First-principles data

1. Bi₄Te₃ (space group R3̄m, No. 166): r2SCAN+D3(BJ) unit-cell volume (hexagonal axes, 42 atoms) 1471 Å³, volume per atom 35.02 Å³
2. C₂SiV (space group P3m1, No. 156): r2SCAN meta-GGA conventional cell volume 130.8 Å³, number of formula units Z 3
3. B27 SiTi: GGA-PBE unit-cell volume (Z = 4) 119.3 Å³, volume per atom 14.91 Å³
4. BaO₆SrTi₂ (space group Cm, No. 8): HSE06 hybrid DFT unit cell volume (20 atoms) 247.6 Å³
5. Al₂BiIn₈N₈Sb (space group Pm, No. 6): GGA-PBEsol volume of the conventional unit cell (Z = 1) 355.3 Å³, volume per atom 17.76 Å³
6. Au₂GaRhSc₄ (space group R3̄m, No. 166): r2SCAN meta-GGA unit cell volume (hexagonal axes) 446.0 Å³, number of atoms in the cell 24
7. SnTe₄W (space group Imma, No. 74): r2SCAN meta-GGA cell volume (Z = 4) 782.9 Å³
8. Au₂Ta (space group Immm, No. 71): optB88-vdW volume of the conventional unit cell 104.8 Å³, number of formula units Z 2
9. Lu₄O₁₂Zr₃ (space group R3, No. 146): r2SCAN meta-GGA volume of the conventional unit cell (hexagonal axes, 57 atoms) 718.8 Å³, volume per atom 12.61 Å³
10. AsLaZr (space group P4/nmm, No. 129): r2SCAN meta-GGA volume of the unit cell 151.0 Å³, number of formula units Z 2
11. MoW (space group Pmm2, No. 25): PET-OMAD-S (machine-learned potential) unit cell volume 124.2 Å³, number of formula units Z 4, volume per atom 15.52 Å³
12. Al₅As₃GaN₃ (space group P3m1, No. 156): r2SCAN meta-GGA volume of the conventional unit cell 191.9 Å³, number of formula units Z 1
13. NNbTa (space group P4/nmm, No. 129): GGA-PBEsol volume of the conventional unit cell 77.12 Å³, number of formula units Z 2, volume per atom 12.85 Å³
14. PTa (space group I4₁md, No. 109): GGA-PBE volume of the conventional unit cell (Z = 4) 127.0 Å³, volume per atom 15.88 Å³
15. FeNi₂O₆Os (space group R3, No. 146): r2SCAN+U volume of the conventional unit cell (hexagonal axes) 307.5 Å³, number of formula units Z 3
16. NbRu₃ (space group P6₃/mmc, No. 194): r2SCAN meta-GGA cell volume V (8 atoms) 116.2 Å³